Computed values

[PBEsol+DMFT] tetragonal CrFe2Rh (I4/mmm, #139): electronic heat capacity coefficient = 26.000 mJ/(mol K²)
[r²SCAN] orthorhombic Pd3Pt4 (Immm, #71): energy above the convex hull = 14 meV per atom, cohesive energy = 5.03 eV/atom, density of states at the Fermi level = 1.52 per eV per atom, Sommerfeld constant without mass enhancement = 25.13 mJ/(mol K²), mass density = 17.23 g/cm³, formation energy with SOC = -0.029 eV/atom
[r2SCAN+rVV10] orthorhombic Sr2NiRhGe2 (Ibam, #72): energy above the convex hull = 48 meV per atom, cohesive energy = 4.40 eV/atom, density of states at the Fermi level = 0.47 per eV per atom, Sommerfeld constant without mass enhancement = 6.60 mJ/(mol K²), mass density = 5.53 g/cm³
[PBEsol+DMFT at 600 K with a fixed double counting] Ta2CoB2 (Immm): DMFT magnetic-ion character of the band-edge states (lesser of the two edge values, 0 if there is no gap or a broad band defines it) = 0.00 %, electronic heat capacity coefficient by DMFT = 7.75 mJ/(mol K²)